[GGA-PBEsol] orthorhombic ordered Mg0.2Cd0.4Hg0.4S [Imm2]: hole eff. mass (directional harmonic avg.) = 0.255 m₀, isotropic shear modulus μ (Hill approximation) = 16.90 GPa, E_Hill = 46.34 GPa, Poisson's ratio (Hill) = 0.371, speed of sound (longitudinal, polycrystalline) = 3.876 km s⁻¹
[DFT-LDA] tetragonal Be2Mg2OTe3 [P-4m2]: hole eff. mass (directional harmonic avg.) = 0.437 m₀
[GGA-PBEsol] orthorhombic CaO4Zn3 [Amm2] (remark: doubtful): hole eff. mass (directional harmonic avg.) = 0.748 m₀
[GGA-PBEsol] SrPbHf2S2O4 [Cm]: hole eff. mass (directional harmonic avg.) = 0.840 m₀, isotropic shear modulus μ (Hill approximation) = 65.57 GPa, E_Hill = 151.8 GPa, highest phonon frequency at q = 0 for the cell used in the calculation = 731.3 cm-1, Poisson's ratio (Hill) = 0.158, speed of sound (longitudinal, polycrystalline) = 4.586 km s⁻¹